Within r2SCAN, Zr<sub>3</sub>Te (I-4) is found to have a proportion of the equilibrium crystal habit covered by {001} faces of 2 %.